Simulation summary

r²SCAN+rVV10 gives Ba2NiZn (space group R3m) a shear modulus of 6.2 GPa, a Young's modulus of 16.7 GPa, a Poisson ratio of 0.34, a density of 4.78 g/cm³, a hydrostatic bulk modulus of 16.3 GPa and a universal anisotropy index of 2.9.
r2SCAN gives intermetallic Ca2YRh9 (space group R-3m) a bulk modulus of 157 GPa.
HSE06+SOC gives mobile holes (h⁺) in Ge2AsS2 (space group C2/m) a highest power factor over relaxation time (300 K) of 0.33 ×10¹⁰ W/(m K² s), a highest power factor over relaxation time (600 K) of 1.3 ×10¹⁰ W/(m K² s) and a highest power factor over relaxation time (900 K) of 2.5 ×10¹⁰ W/(m K² s).
PBEsol gives Mn3Cu (space group Pm-3m) (on the lattice of Mn3Pt) a density of states within about 0.2 eV of the Fermi level of 1.749 states/eV per atom, a mean Fermi velocity of 1.982 10⁵ m/s, a spin polarisation near the Fermi level of 54.34 % and a largest spin moment on one atom of 0.683 μB.
HSE06 gives ruthenium silicide (Ru2Si) (space group Fm-3m) a lowest optical phonon at the zone centre (negative if imaginary) of 185.1 cm⁻¹.
r²SCAN+rVV10 gives neutral interstitial hydrogen (H_i) in chromium gallium hafnium selenide (Cr3GaHfSe8) (space group R3m) (supercell of 26 atoms) (remark: doubtful: the moment doesn't fit the electron count, so bands are partly filled on this k-mesh) a net spin moment of the cell of 18.43 μB and a largest spin moment on one atom of 3.127 μB.
r2SCAN predicts that Sc4TiPt5 (space group P4/mmm) has an absorption of a small sphere in water (400 to 700 nm) of 29 μm²/μm³ and an absorption of a small sphere in water (700 to 1350 nm) of 4.9 μm²/μm³.
r²SCAN+U gives magnesium manganese vanadium oxide (Mg14MnVO16) (space group Pmmm) a field gradient Vzz (Mn) of 1.77 ×10²¹ V/m², a field gradient's asymmetry (Mn) of 0.67, a quadrupole coupling size (Mn) of 14.2 MHz, a highest NQR line (Mn) of 3.95 MHz, a field gradient Vzz (V) of 1.41 ×10²¹ V/m² and a field gradient's asymmetry (V) of 0.77.
r²SCAN+rVV10 with HSE06 band edges gives YScO3 (001)/KMgF3 (110) a valence offset (film less substrate) of 3.79 eV and a conduction offset (film less substrate) of 0.296 eV.
rev-vdW-DF2 gives hafnium vanadium bromide (HfVBr6) (space group P-31m) (spiral order, spins rotating in 120° steps) a computed band gap of 0.36 eV.
HSE06+SOC gives mobile holes (h⁺) in calcium metaniobate (CaNb2O6) (space group Pbam) a Seebeck coefficient at 300 K (doping 1e+18 per cm³) of 657 μV/K, a Seebeck coefficient at 300 K (doping 1e+19 per cm³) of 459 μV/K, a Seebeck coefficient at 300 K (doping 1e+20 per cm³) of 264 μV/K and a Seebeck coefficient at 300 K (doping 1e+21 per cm³) of 92 μV/K.
PET-OMAD-S (machine-learned potential) gives intermetallic TaAu (space group Pmmn) a shear modulus (Hill average) of 49.35 GPa, a Young's modulus (Hill average) of 136.9 GPa, a Poisson's ratio (Hill average) of 0.387, a longitudinal speed of sound in a polycrystal of 3.825 km/s, a transverse speed of sound in a polycrystal of 1.644 km/s and an elastic Debye temperature of 214.3 K.
PBEsol predicts that titanium monotelluride (TiTe) (space group P-6m2) (constrained to the ZrTe lattice) has a computed band gap of 0.00 eV.
r²SCAN+rVV10 predicts that francium sodium arsenide (Fr2NaAs) (space group P6_3/mmc) has a field gradient Vzz (As) of 3.53 ×10²¹ V/m², a field gradient's asymmetry (As) of 0.00, a quadrupole coupling size (As) of 26.5 MHz and a highest NQR line (As) of 13.3 MHz.
r2SCAN predicts that Mn migration by the interstitial mechanism in La2O3 (space group P-3m1) (hexagonal, charge +3, unpaired electrons: 4) (remark: The lowest form's or the saddle's largest moves, in the smaller cell and then in HSE06, add up to over 0.8 Å, so HSE06's value is less sure) has a migration barrier (within the (0 0 1) plane) of 1.14 eV and a upper bound on the migration barrier (in all three dimensions) of 2.19 eV.
r²SCAN+rVV10 predicts that Sr2BiGeSe5 (space group Cmc2_1) has a formation energy of -1.25 eV/atom.
r2SCAN gives Cs3BSe3O12 (space group P21/c) an energy above hull of 0.0 meV/atom, a cohesive energy of 4.03 eV/atom and a density of 3.88 g/cm³.
r²SCAN+rVV10 gives Ag2HgCl4 (space group I-42m) a hole mass (in the ab plane) of 2.4 m_e and a hole mass (along c) of 1.9 m_e.
MS0 gives Ga2BP3 (space group Cmc2_1) (+1.5% [010] uniaxial strain, lateral dimensions fixed) a computed band gap of 1.58 eV.
r²SCAN+U predicts that Sr2MnSnO6 (space group Fm-3m) has a field gradient's asymmetry (Sn) of 0.00, a field gradient Vzz (O) of 11.1 ×10²¹ V/m², a field gradient's asymmetry (O) of 0.00, a quadrupole coupling size (O) of 6.85 MHz and a highest NQR line (O) of 2.05 MHz.
r2SCAN predicts that Ba6Zn2Al (space group Immm) has a resistivity times mean free path along worst axis of 70.2 ×10⁻¹⁶ Ω m² and a spin polarisation of current of -7 %.
r2SCAN gives CuGaS2 (space group Pna21) a density of 4.40 g/cm³, an energy above competing phases of 7 meV/atom and a cohesive energy of 3.87 eV/atom. Measurements on CuGaS2 (gallite, I-42d) find a density of 4.36 g/cm³.
r²SCAN+rVV10 predicts that Ba6AsP2N (space group P2_1/c) has a volume of 34.5 Å³/atom.
an optimally tuned hybrid (PBE-based, with a spin-orbit correction) gives ZnTeO4 (space group P21/c) a computed excess of the least direct gap over the band gap, by the optimally tuned hybrid of 0.00 eV.